First-principles data

CdAs2 (#98), -2.4% (001) biaxial strain / PET-OMat-S (machine-learned potential) / volume 26 Å³/atom
Tl4SiO4 (#88) / DFT-r2SCAN / energy of formation -1.5 eV/atom